Computed values

[DFT (PBEsol)] PdNiP (space group P-62m): formation energy = -0.54 eV per atom
[MACE-MPA-0 (machine-learned potential)] Ca2CdO3 (space group Immm): formation energy = -2.21 eV per atom
[PET-OMat-S (machine-learned potential)] Zr5Tl (space group P-62m): formation energy = -0.01 eV per atom
[DFT (r2SCAN)] U2PtCu3Si4 (space group P-4m2): formation energy = -0.57 eV per atom
[HSE06+D3] H3PO4 (space group P2_1/c): formation energy = -1.62 eV per atom; vs observed: formation enthalpy = -1279 kJ/mol (single crystal, 298.15 K, relative to white phosphorus)
[B3LYP] Ti2GeO6 (space group P-31m): formation energy = -2.63 eV per atom
[DFT (LDA)] Al5N2As3 (space group Imm2): formation energy = -0.76 eV per atom
[r2SCAN+rVV10] Li2Ba2USe5 (space group C2/m): formation energy = -1.90 eV per atom
[PET-OMat-S (machine-learned potential)] Be4FeGe (space group F-43m): formation energy = -0.10 eV per atom
[r2SCAN+rVV10] Nb5SbSe3 (space group P2_1/c), spin polarization neglected: formation energy = -0.70 eV per atom
[DFT (PBEsol)] SrLi2SiSSe3 (space group Cm): formation energy = -1.26 eV per atom
[PET-OMat-S (machine-learned potential)] HfMn2AsP (space group P4/mmm), 1 + 1 superlattice: formation energy = -0.56 eV per atom
[DFT (r2SCAN)] Y5MgAg4 (space group P4/mmm): formation energy = -0.28 eV per atom
[r2SCAN+rVV10] C6H16N4O6 (space group P2_1/c): formation energy = -0.33 eV per atom
[vdW-DF-cx] W2CoPtNi2 (space group P4mm) (remark: doubtful: it includes the strain energy of another functional's geometry): formation energy = 0.00 eV per atom
[DFT (LDA)] Ta2AgAl (space group I4/mmm): formation energy = -0.01 eV per atom